Simulation summary

Within DFT-r2SCAN, the 119Sn Mössbauer spectrum of BaPdZnSn2 [I-4m2] is found to have a Sn isomer shift relative to CaSnO3 or SnO2 of 1.95 mm/s, a quadrupolar splitting for Sn of -0.94 mm/s, a Vzz at the Sn nucleus of 11.3 ×10²¹ V/m² and an EFG asymmetry (Sn) of 0.16. Ca2CoIr3 [R-3m] was studied in DFT-r2SCAN, where its slope of ln(magnetic moment) vs. ln(volume) equals 1.29 and its modulus of hydrostatic compression equals 150 GPa. Within DFT-HSE06, Sc2AlMoO6 [R3] is found to have a calculated minimum direct band gap of 3.30 eV. Within r2SCAN with HSE06 band edges, an oxygen vacancy defect in BaW2TeO9 [P2_1] (2a site (0.21, 0.68, 0.06), most favorable growth conditions for the defect) (remark: further charges may be stable) is found to have an E_f(q = +2, EF = E_VBM) of -4.26 eV and an E_f(q = 0, EF = E_VBM) of 2.29 eV. Gallium on the gold site in Au4Cu4Ge [I4/mmm] (sublattice concentration 1/12) was studied in r2SCAN+rVV10+SOC, where its electronic density of states near the Fermi level (within about 0.4 eV) equals 0.308 states/eV per atom. AgMg(110) on HfO2(001) (baddeleyite structure) was studied in r2SCAN+rVV10 (remark: this method failed a lab check: a work of adhesion's change between two substrates), where its ideal work of separation equals 1.37 J/m^2, its min(W_sep, 2γ_metal) equals 1.37 J/m^2 and its contact angle equals 75 deg. Cs3VO2S2 [Imm2] was studied in r2SCAN+rVV10, where its average electron effective mass equals 4.10 m0. LaAgO2 [P6_3/mmc] was studied in DFT-r2SCAN, where its softest optical mode frequency at q = 0 (negative if unstable) equals 24.35 cm-1, its average high-frequency dielectric constant equals 4.474, its direction-averaged n(0) equals 2.115 and its refractive index difference ne − no equals -0.057. F-43m YNiBi(100) on P42/mnm SnO2(110), fit 2 was studied in r2SCAN+rVV10 with HSE06 band edges, where its band offset VBM(film) − VBM(substrate) equals 3.37 eV and its band offset CBM(film) − CBM(substrate) equals 0.737 eV. Within r2SCAN+rVV10, CePdI6 [P-31m] is found to have a centre of gravity of the occupied I 5p states with respect to the top of the valence band of -2.04 eV. Bi9Sb [Cm] was studied in r2SCAN+rVV10, where its Vzz at the Sb nucleus equals -6.57 ×10²¹ V/m², its EFG asymmetry (Sb) equals 0.53, its size of the Sb NMR quadrupolar coupling CQ equals 86.2 MHz and its highest Sb NQR frequency equals 24.6 MHz. CsCuPaS4 [P21/m] was studied in r2SCAN+rVV10, where its Vzz at the Cs nucleus equals 6.15 ×10²¹ V/m², its EFG asymmetry (Cs) equals 0.61, its size of the Cs NMR quadrupolar coupling CQ equals 0.510 MHz, its highest Cs NQR frequency equals 0.105 MHz, its Vzz at the Cu nucleus equals -4.54 ×10²¹ V/m² and its EFG asymmetry (Cu) equals 0.88. Within r2SCAN + spin-orbit coupling, electrons in La3SbO7 [Cmcm] is found to have a thermoelectric power at 900 K and a carrier density of 1e+18 cm⁻³ of -590 μV/K, a thermoelectric power at 900 K and a carrier density of 1e+19 cm⁻³ of -393 μV/K, a thermoelectric power at 900 K and a carrier density of 1e+20 cm⁻³ of -204 μV/K and a thermoelectric power at 900 K and a carrier density of 1e+21 cm⁻³ of -60 μV/K. Within r2SCAN+rVV10, Ba2Cu2ThSe5 [C2/m] is found to have an average on-site harmonic force constant for barium of 65 N/m, an average on-site harmonic force constant for copper of 57 N/m, an average on-site harmonic force constant for thorium of 174 N/m and an average on-site harmonic force constant for selenium of 97 N/m. Within DFT-r2SCAN, Zr8N5 [P-4m2] is found to have a Drude plasma frequency in the a direction of 2.8 eV and a plasma energy along the c axis of 3.8 eV. Mn2VAl [P4/mmm] was studied in DFT-r2SCAN, where its bare conduction-electron plasma energy Ep equals 3.95 eV, its minimum Drude plasma frequency over polarization directions equals 3.75 eV, its lowest bulk plasmon energy equals 17.23 eV, its solar absorptance αs (opaque) equals 47 %, its T_vis of a 10 nm film equals 23 % and its spectral width of the indefinite-permittivity range equals 0.00 eV. Sr6Ca2Mg [P42/mnm] was studied in DFT-r2SCAN, where its enthalpy of formation equals 0.03 eV atom⁻¹. Within r2SCAN+SOC, hafnium lead carbide MAX phase is found to have a volume per atom of 17.8 Å^3/atom. Within DFT-r2SCAN, Co2Ge3O8 [Pmn2_1] is found to have an enthalpy of formation of -1.59 eV atom⁻¹. Within DFT-HSE06, SrCuF4 [I4/mcm] is found to have an enthalpy of formation of -2.99 eV atom⁻¹. Ni3(SeO3)3·H2O [P-1] was studied in r2SCAN+U, where its me* at 13° from [11−1] equals 12 m0 and its me* at 23° from [1−10] equals 33 m0. Ti2RuSi2 [Immm] (biaxial ε∥ = -0.8%, (001) plane) was studied in DFT-r2SCAN (remark: without LO-TO splitting), where its highest optical phonon frequency at Γ equals 530 cm-1. Within r2SCAN+D3(BJ), In2Ga2TeSeS2 [Cm] is found to have a D_calc of 4.850 g cm⁻³, a mean nearest-neighbour distance of 2.447 Å, a lattice parameter a of 16.87 Å, a lattice parameter b of 3.889 Å, a c-axis lattice parameter of 6.713 Å and a lattice parameter β (conventional cell) of 95.83 deg. CuCoV4O12 [P1] was studied in r2SCAN+U, where its band gap pressure coefficient equals 7.4 meV/GPa, its calculated ∂Eg/∂(ln V) equals -0.50 eV, its calculated change in the smallest direct energy gap per unit volumetric strain equals -0.50 eV, its slope of ln(magnetic moment) vs. ln(volume) equals 0.00 and its modulus of hydrostatic compression equals 67.5 GPa.